Ba3Pd2Ga2 (space group Immm), (100)-oriented surface, 10.9 Å film | HSE12 | N(E) within ~0.2 eV of E_F: 0.483 states/eV per atom
Pb2SiGe2 (space group Cm), on the lattice of Sn2SiGe2 | PBEsol | N(E) within ~0.2 eV of E_F: 0.138 states/eV per atom
VIr (space group P21/m) | HSE06 | N(E) within ~0.2 eV of E_F: 0.676 states/eV per atom | Fermi-surface average of v_F: 4.379 10⁵ m/s
Co2N, (100) surface slab, about 8 Å thick | r2SCAN | N(E) within ~0.2 eV of E_F: 0.911 states/eV per atom
Ru7Rh (space group Cmm2) | HSE06 | N(E) within ~0.2 eV of E_F: 0.693 states/eV per atom
HfCuGa2 (space group Cmcm) | r2SCAN+D3(BJ) | N(E) within ~0.2 eV of E_F: 0.423 states/eV per atom
Cs2ZnCl3F2 (space group Amm2), +1% uniaxial strain along [010] | r2SCAN | N(E) within ~0.2 eV of E_F: 1.024 states/eV per atom
blue gold (AuIn2) | rSCAN | N(E) within ~0.2 eV of E_F: 0.335 states/eV per atom | Fermi-surface average of v_F: 12.08 10⁵ m/s
ZrTaSi (space group I4/mmm), +4.5% shear strain between [001] and [100] | r2SCAN+D3(BJ) | N(E) within ~0.2 eV of E_F: 0.477 states/eV per atom | strain energy per atom: 10.67 meV/atom | shearing stress (τ): 4.223 GPa
BaZrN2 (space group R-3m) | r2SCAN | N(E) within ~0.2 eV of E_F: 0.079 states/eV per atom | G_VRH: 94.05 GPa | Young's modulus (Voigt–Reuss–Hill average): 232.9 GPa | C11: 276.9 GPa | C12: 80.58 GPa | C13: 67.45 GPa
NiAs-type AlAs, +2% biaxial strain in the (0001) plane | r2SCAN | N(E) within ~0.2 eV of E_F: 0.123 states/eV per atom | strain energy per atom: 8.208 meV/atom | mean in-plane stress (negative in compression): 3.658 GPa
Mg2Pd3Zn4 (space group C2/m), (001)-oriented surface, 15.0 Å film | vdW-DF-cx | N(E) within ~0.2 eV of E_F: 0.314 states/eV per atom